According to r2SCAN+U, PbFe2O(BO3)2 (R32) has an energy above the hull (EAH) of 77 meV per atom, a crystallographic density D_x of 4.07 g cm⁻³ and a ΔE_f with SOC of -1.976 eV/atom.
According to r2SCAN, layered LiRhO2 (R-3m) (at 300 K) has a median group speed of heat-carrying modes in the direction of poorest heat conduction of 2.3 km s⁻¹ and a τ_median of heat carriers along the axis of smallest κ of 6.4 ps.
According to PBEsol, hexagonal Mg3Pt2AuGa3 (P-62m, hexagonal) has a lowest optical phonon frequency at Γ (imaginary shown as negative) of 64.77 1/cm.
At the r2SCAN level, tetragonal Pd5SnBi (P4/mmm, tetragonal) shows a R(450 nm) of 56 %, a R(550 nm) of 63 %, a R(633 nm) of 68 % and a R(650 nm) of 69 %.
According to PBEsol, tetragonal thallium indium telluride has a ΔH_f of -0.33 eV/atom.
According to r2SCAN, orthorhombic MgRhCuAu (Pmmm, orthorhombic) (remark: metallic, and in good metals electrons carry most of the heat) has a Pugh's ratio B/G of 2.87, a longitudinal acoustic velocity of 4.39 km s⁻¹, a transverse sound velocity of 2.14 km s⁻¹, a v_m of 2.40 km s⁻¹, a θ_Debye of 293 K and a theoretical minimum κ_L of 0.81 W m-1 K-1.
At the r2SCAN+D3(BJ) level, a freestanding sheet of rhombohedral Sb2S2Te (R3m, rhombohedral) (1-layer slab) shows a cleavage energy of 0.37 J m-2.
According to r2SCAN+U, triclinic Li5Cr2V5O12 (P1, triclinic) has an energy above the hull (EAH) of 15 meV per atom and a crystallographic density D_x of 4.55 g cm⁻³.
According to r2SCAN, Yb2Ga (Pnma) has a modulus of rigidity (G) of 21.7 GPa, a Young's modulus (Y) of 54.6 GPa, a Poisson's ratio ν of 0.26, a crystallographic density D_x of 8.88 g cm⁻³, a bulk modulus under hydrostatic loading of 34.7 GPa and a universal anisotropy of 0.99.
At the r2SCAN+rVV10 level, the (11-2) surface of Ag2CdSnSe3S (Cm) (ending in Ag over S, from the bulk band edges) shows a VBM depth below vacuum of 5.60 eV.
At the r2SCAN level, orthorhombic lanthanum gallium oxide (Pnma, orthorhombic) shows a density of states effective mass for electrons of 0.48 m0, an electron effective density of states (Nc) at 300 K of 8.3e+18 per cm³, a gap to the next-higher conduction band of 0.50 eV, a m_h of 2.1 m0, a m*_DOS,h of 5.4 m0 and a N_V (300 K) of 3.1e+20 per cm³.
According to r2SCAN, MgZrGa2 (P4/mmm) has a shortest Mg–Ga bond length of 2.91 angstrom and a shortest Zr–Ga bond length of 2.91 angstrom.
At the a dielectric-dependent hybrid + SOC level, the β-Ga1.5Al0.5O3/β-Ga0.5Al1.5O3 heterojunction (substrate: β-Ga0.5Al1.5O3(−201)) (remark: this method failed a lab check: barrier for holes) shows a band offset VBM(β-Ga1.5Al0.5O3) − VBM(β-Ga0.5Al1.5O3) of 0.337 eV.
At the r2SCAN shifted to the HSE06 gap level, orthorhombic Pb4Ti2Ta2O13 (Imm2, orthorhombic) shows a static refractive index n(0) of 2.43, an ion-clamped dielectric constant of 5.89, an optical constant n at 589 nm of 2.55, a long-wavelength Δn of 0.092, a birefringence value (Δn) at λ = 589 nm of 0.109 and a constringence of 16.
At the r2SCAN level, rhombohedral CaSc3Al8 (R3m, rhombohedral) shows a real relative permittivity (n² − k²) at 633 nm of 1.5 and an imaginary part of the dielectric function at 633 nm of 34.
At the r2SCAN level, monoclinic La3Ru2Zn4 (C2/m, monoclinic) shows an elastic modulus c44 of 19.2 GPa, an elastic modulus c55 of 24.6 GPa, an elastic modulus c66 of 18.3 GPa, an elastic modulus c15 of -11.7 GPa, an elastic modulus c25 of -7.6 GPa and an elastic modulus c35 of -7.1 GPa.